Formula & Symmetry & Method & Result \\
\hline
Mg6 P2 Sr1 & No. 123 & r²SCAN & magnetic moment 0.00 μB/atom \\
η-MgZn$_{2}$ & No. 194 & r²SCAN & magnetic moment 0.00 μB/atom \\
Ta3Mo2C2N3 & Amm2 & r2SCAN+rVV10 & density 12.59 g/cm³; energy above competing phases 38 meV/atom; cohesive energy 7.58 eV/atom; states at Fermi level 0.06 per eV per atom \\
ScGaAl2N4 & I-4 & PET-OMat-S (machine-learned potential) & lowest optical phonon at the zone centre (negative if imaginary) 218.9 cm⁻¹; mean lattice thermal conductivity at 300 K 40.77 W/(m K); lattice thermal conductivity across the c axis at 300 K 43.30 W/(m K); lattice thermal conductivity along the c axis at 300 K 35.71 W/(m K); mean lattice thermal conductivity at 300 K with a single isotope of each element 41.68 W/(m K) \\
Zn2Pt3O8 & P4332 & r²SCAN & magnetic moment 0.00 μB/atom \\
SiBiPo3 & R-3 & r2SCAN+rVV10 & calculated band gap 0.08 eV \\
In1 Pt5 Si1 & No. 123 & r²SCAN & density 16.69 g/cm³; energy above competing phases -24 meV/atom; cohesive energy 5.67 eV/atom; states at Fermi level 0.42 per eV per atom \\
Ca1 N2 Ta1 & No. 166 & PBEsol, at 300 K with vibrations & volume at 300 K with vibrations by PBEsol 11.93 Å³ per atom \\